DFT results

Formula	Space group	Functional	Calculated energy difference ΔE (absorption onset minus band gap) [eV]	Photon energy at which the direct absorption coefficient reaches 10 μm⁻¹ [eV]	Linear absorption coefficient (direct transitions, 589 nm) [per μm]	Ideal solar cell efficiency for a 0.5 μm thick absorber with direct absorption only [%]
NaTl3Ce2S6 (sodium thallium cerium sulfide)	C2/m	r²SCAN+rVV10 shifted to the HSE06 gap	0.34	2.26	5.1	21.5
Ac3CrN5 (actinium chromium nitride)	I4/mcm	r²SCAN shifted to the HSE06 gap	0.68	2.56	5.3	20.0
NiBa3Sb2O9	P-3m1	r²SCAN+U shifted to the HSE06 gap	0.56	4.25	0.00	10.5
Ba3Ga2Te6	C2/c	r²SCAN+rVV10 shifted to the HSE06 gap	0.46	2.63	0.087	13.4